Cs₃Bi₂Cl₉ (space group P3̄m1) by r²SCAN+rVV10 => atomic volume 33.0 Å3/atom
Cs₈Lu₃Al₅O₁₆ (space group P2₁) by DFT (r2SCAN) => magnetic moment per atom 0.00 μB per atom
ordered Ge₀.₅Si₀.₅C (space group P4̄m2) by DFT (PBEsol) => lattice parameter a 3.155 Å, c lattice constant 4.452 Å, theoretical density 4.674 g/cm3, average nearest-neighbor distance 1.914 Å
SrMgZn4P4 (space group P21/m) by hybrid DFT (HSE06) => theoretical band gap 1.40 eV
VCr (space group P4/nmm), (110) surface, no spin by DFT (PBE) => surface formation energy 2.87 J/m2
RbAlS₂ (space group C2/c) by time-dependent LDA => position of the main maximum of −Im(1/ε) in TD-DFT 18.5 eV
ZrSi₃C₄ (space group P3m1), on the lattice of TiSi3C4 by GFN1-xTB (tight binding) => theoretical band gap 0.73 eV
ordered SnZr₀.₅Ti₀.₅O₃ (space group Pmm2) by hybrid DFT (HSE06) (remark: doubtful: the step to a band edge, which was taken from another method's bands, may not hold here) => theoretical minimum direct band gap 2.859 eV